- ScNbB4 (Immm): DFT-r2SCAN density of states at the Fermi level 0.13 per eV per atom